Calculations on HfTi₂Cu [P4/mmm] with WC yield an E_form of -0.04 eV per atom.
With r²SCAN+U+rVV10, we obtain for Pb₂Cu₁₀O₄(SeO₃)₄Cl₇ [Cm] an E_form of -0.92 eV per atom.
With r2SCAN, we obtain for Cu2CdGeTe2S2 [Fmm2] an E_form of -0.32 eV per atom.
With r²SCAN+rVV10, we obtain for LiHgOCl [Pmma] an E_form of -1.27 eV per atom.
With r2SCAN, we obtain for Ca₂Pd₃GaGe₄ [P4̄m2] an E_form of -0.63 eV per atom.
Calculations on V₅C₄ [C2/m] with r2SCAN yield an E_form of -0.62 eV per atom.
In the lab, SrCO3 (strontianite, Pnma) shows a formation enthalpy of -1218 kJ/mol, or -2.525 eV/atom (298 K). With r2SCAN, we obtain for SrCO₃ [C2/m] an E_form of -2.42 eV per atom.
With r²SCAN+rVV10, we obtain for LaZrSb₂ [R3̄m] an E_form of -1.12 eV per atom.
With r2SCAN, we obtain for Ti₃Ta₄W₁₂Ru₄Os₄Sn₃ [Cmmm] an E_form of -0.28 eV per atom.
With AM05, we obtain for Ni2RhAl5 [Imm2] (remark: doubtful: it includes the strain energy of another functional's geometry) an E_form of -0.51 eV per atom.
Calculations on Cu3Mo2O8(OH)2 [P21/c] with r²SCAN+U yield an E_form of -1.40 eV per atom.
With r2SCAN, we obtain for LiBiF₆ [R3̄] an E_form of -2.36 eV per atom.
With r2SCAN, we obtain for AlInSe₂ [Pmmm] ((3+3) SL) an E_form of -0.57 eV per atom.
With r2SCAN, we obtain for MgNiPdZn [I4̄m2] an E_form of -0.40 eV per atom.
With HSE06, we obtain for Zr₅Zn₂Al [I4/mmm] an E_form of -0.27 eV per atom.
Calculations on Sr₂Bi₂O₂Te₃ [C2/m] with HSE06 yield an E_form of -1.44 eV per atom.
With r²SCAN+U, we obtain for BaCo₂MnO₆ [R3̄] an E_form of -1.89 eV per atom.
Calculations on BiScIrO6 [P-31c] with r²SCAN+rVV10 yield an E_form of -1.77 eV per atom.
Calculations on Zn₂TiSnN₄ [Pmn2₁] with r²SCAN+rVV10 yield an E_form of -0.61 eV per atom.
Calculations on Ni₇AlP₂ [I4/mmm] with r2SCAN yield an E_form of -0.52 eV per atom.
With PBEsol, we obtain for MgPbSSe [R3m] an E_form of -0.91 eV per atom.
Calculations on Ba₃PoO₆ [P2₁/c] with r2SCAN yield an E_form of -2.27 eV per atom.
With vdW-DF-cx, we obtain for Ga₂Al₂N₃P [Cmm2] (remark: doubtful: it includes the strain energy of another functional's geometry) an E_form of -0.78 eV per atom.
With PBEsol, we obtain for LaYAg2 [Fm-3m] an E_form of -0.27 eV per atom.